Computed values

## GaB2P3 in P3m1, magnesium-on-gallium substitution (Mg_Ga) (site 1 of 2), 1-in-8 replacement
r²SCAN results
calculated E_LUMO − E_HOMO: 0.000 eV

## Sc2YN3 in Pmmn, carbon-on-nitrogen substitution (C_N) (next to 4 Sc and 2 Y), doped with 2.78% carbon
r²SCAN results
remark: doubtful: the moment doesn't fit the electron count, so bands are partly filled on this k-mesh
calculated E_LUMO − E_HOMO: 0.000 eV

## Al2Nb3C in P4132, calcium-on-niobium substitution (Ca_Nb), 1-in-12 replacement
HSE results
calculated E_LUMO − E_HOMO: 0.000 eV

## melilite-type FeBa2Ge2O7, bismuth-on-germanium substitution (Bi_Ge), 1-in-8 replacement
HISS results
calculated E_LUMO − E_HOMO: 3.370 eV
net magnetic moment of the simulation cell (spin only): 17 Bohr magnetons
maximum local spin moment: 3.937 Bohr magnetons

## VInCaF6 in P312, neutral xenon at an interstitial site (Xe_i), supercell of 27 atoms
MS-PBEl results
calculated E_LUMO − E_HOMO: 0.000 eV

## In7P5Sb2 in P1, tin-on-indium substitution (Sn_In) (site 1 of 7), 1-in-14 replacement
GGA-PBEsol results
calculated E_LUMO − E_HOMO: 0.000 eV

## AlGa6AsSb6 in Imm2, tin-on-antimony substitution (Sn_Sb) (site 3 of 3), 1-in-12 replacement
GGA-PBEsol results
calculated E_LUMO − E_HOMO: 0.000 eV

## Sb4SSeTe4 in R3m, chlorine-on-sulfur substitution (Cl_S), 1-in-4 replacement
rVV10 results
calculated E_LUMO − E_HOMO: 0.000 eV

## InTi3N in R-3m, tungsten-on-titanium substitution (W_Ti), 1-in-21 replacement
HSE results
calculated E_LUMO − E_HOMO: 0.000 eV

## skutterudite iridium triarsenide, antimony-on-arsenic substitution (Sb_As), 1-in-24 replacement
AM05 results
calculated E_LUMO − E_HOMO: 0.028 eV

## Ga2In2As3Sb in Pmm2, mercury-on-gallium substitution (Hg_Ga) (next to 4 As), 1-in-8 replacement
WC results
calculated E_LUMO − E_HOMO: 0.000 eV